With r2SCAN, we obtain for BaRu6O12 (P4/n) a Bader partial charge averaged over Ba sites of 1.68 e, a Bader partial charge averaged over Ru sites of 1.74 e and a Bader partial charge averaged over O sites of -1.01 e.
With r2SCAN, we obtain for Ca<sub>2</sub>Pt<sub>2</sub>Ge(0 0 1) (#15) (outermost layer a half layer of Ge, subsurface Ca) a Ge surface-atom displacement along the outward normal, referenced to the slab center of -0.23 Å.
With r2SCAN, we obtain for Sr<sub>2</sub>TiSnO<sub>6</sub> (#225) an energy above the convex hull of 16 meV/atom, a cohesive energy per atom of 5.81 eV atom⁻¹, a calculated density of 5.75 g/cc and a formation enthalpy with spin-orbit coupling of -2.949 eV atom⁻¹.
With r²SCAN+rVV10 with HSE06 band edges, we obtain for Tb on the Au site in Au3K3Sb2 (R-3m, no. 166) (optimal growth conditions for forming the defect) a ΔE<sub>f</sub>(q = +2) with the Fermi energy at the VBM of 1.19 eV, a ΔE<sub>f</sub>(q = +1) with the Fermi energy at the VBM of 1.72 eV, a ΔE<sub>f</sub>(q = 0) with the Fermi energy at the VBM of 2.89 eV, a ΔE<sub>f</sub>(q = -1) with the Fermi energy at the VBM of 4.55 eV and a ΔE<sub>f</sub>(q = -2) with the Fermi energy at the VBM of 6.53 eV.
With r²SCAN+rVV10, we obtain for SrLaY<sub>2</sub>Se<sub>4</sub> (#10) a spectral reflectance R(λ) at 450 nm of 5 %, a spectral reflectance R(λ) at 550 nm of 27 %, a spectral reflectance R(λ) at 633 nm of 45 % and a spectral reflectance R(λ) at 650 nm of 48 %.
Calculations on Nb<sub>2</sub>GaSb<sub>3</sub> (#115) with r2SCAN yield a L* (CIELAB colour) of 75, a CIE a* of 0.00, a CIELAB b* of -2 and a C* of 2.
With r²SCAN+rVV10, we obtain for Ba2YTaS6 (Fm-3m) an energy above the convex hull of 76 meV/atom, a cohesive energy per atom of 5.56 eV atom⁻¹, a calculated density of 4.79 g/cc and a formation enthalpy with spin-orbit coupling of -1.995 eV atom⁻¹.
With PBEsol, we obtain for BePb<sub>3</sub>STe<sub>3</sub> (#160) a volume of 33.0 Å³/atom.
Calculations on Y<sub>3</sub>PdAl<sub>3</sub>Ge<sub>2</sub> (#189) with r2SCAN yield a V<sub>zz</sub>(Al) of -1.84 ×10²¹ V/m², an asymmetry parameter η of the Al EFG tensor of 0.01, a modulus of the aluminum nuclear quadrupole coupling e²Qq/h of 6.53 MHz, a highest zero-field quadrupole resonance frequency of the Al nuclei of 1.96 MHz, a V<sub>zz</sub>(Ge) of -10.4 ×10²¹ V/m² and an asymmetry parameter η of the Ge EFG tensor of 0.00.
Calculations on TiIrZnAl (F-43m) with r2SCAN yield a formation energy from the elements of -0.74 eV atom⁻¹.
With r2SCAN, we obtain for Sr<sub>2</sub>GaO<sub>3</sub>Br(0 0 1) (#129) a depth of the conduction band minimum below the vacuum level in semilocal DFT of 3.94 eV and a surface ionisation potential from a semi-local functional of 6.89 eV.
With r2SCAN, we obtain for Hf<sub>4</sub>MoIn<sub>3</sub> (#123) a wavelength of the dip in R(λ) of 470 nm and a R<sub>min</sub> at the reflectivity dip of 51 %.